Y₅CoLi₄ (P4/mmm, no. 123)
functional: PET-OMat-S (machine-learned potential)
volume of the conventional unit cell: 240.6 Å³
number of formula units Z: 1

CaPbTe₂ (P4/mmm, no. 123)
functional: LDA
volume of the conventional unit cell (4 atoms): 126.3 Å³

Rb₂BiScTe₄ (P2/m, no. 10)
functional: r²SCAN+rVV10
volume of the conventional unit cell (8 atoms): 288.2 Å³

ordered Ba₀.₅Sr₀.₅Te (P4/mmm, no. 123)
functional: MS-B86bl
volume of the conventional unit cell: 168.6 Å³
number of atoms in the cell: 4
volume per atom: 42.15 Å³